First-principles data

We ran r²SCAN on R-Nb2O5 (space group C2/m) and found that its conventional cell volume (Z = 2) is 196.3 Å³.

When CaLaIr (space group I4mm) is calculated with MACE-MPA-0 (machine-learned potential), the conventional cell volume is 173.2 Å³, the number of atoms in the cell is 6 and the volume per atom is 28.86 Å³.

We ran PBEsol on NpIr2Ge2 (space group I4/mmm, no. 139) and found that its conventional cell volume (Z = 2) is 172.6 Å³ and its volume per atom is 17.26 Å³.

When SnCl2 (space group Fm-3m, no. 225) is calculated with r2SCAN+rVV10, the conventional cell volume (12 atoms) is 324.1 Å³ and the volume per atom is 27.01 Å³.

We ran MACE-MPA-0+D3(BJ) (machine-learned potential) on GaAl2PAs2 (space group Cm, no. 8) and found that its conventional cell volume is 262.6 Å³ and its number of atoms in the cell is 12.

We ran MACE-MPA-0 (machine-learned potential) on Ti5C2N3 (space group I4/mmm, no. 139) and found that its conventional cell volume (20 atoms) is 197.2 Å³ and its volume per atom is 9.858 Å³.

When Cr3F8 (space group C2/m) is calculated with r2SCAN+U, the conventional cell volume (22 atoms) is 314.4 Å³ and the volume per atom is 14.29 Å³.

We ran rev-vdW-DF2 on WNb2S3Se3 (space group P3m1) and found that its conventional cell volume is 178.3 Å³ and its number of formula units Z is 1.

When Ti2NbVO8 (space group Imm2, no. 44) is calculated with PBEsol, the conventional cell volume is 253.3 Å³ and the number of formula units Z is 2.

When ScNaSSe (space group R3m) is calculated with GAM, the conventional cell volume (hexagonal axes) is 298.6 Å³, the number of atoms in the cell is 12 and the volume per atom is 24.88 Å³.

We ran PET-OMat-S (machine-learned potential) on ScGe (space group Cmcm, no. 63) and found that its conventional cell volume (Z = 4) is 154.8 Å³ and its volume per atom is 19.35 Å³.

We ran r2SCAN+rVV10 on ScSbTe3 (space group R3m, no. 160) and found that its conventional cell volume (hexagonal axes, 15 atoms) is 469.1 Å³ and its volume per atom is 31.27 Å³.

When Li4LuTaO6 (space group Imm2, no. 44) is calculated with HSE06, the conventional cell volume is 257.5 Å³ and the number of atoms in the cell is 24.

When Au2HgSiS2Se2 (space group C2, no. 5) is calculated with vdW-DF2, the conventional cell volume (16 atoms) is 459.4 Å³.

We ran r2SCAN+rVV10 on TaNbRh4Al6 (space group I4/mmm, no. 139) and found that its conventional cell volume is 341.5 Å³ and its number of formula units Z is 2.

We ran r2SCAN+rVV10 on Hg2ZnF4 (space group C2/c) and found that its conventional cell volume is 432.3 Å³ and its number of atoms in the cell is 28.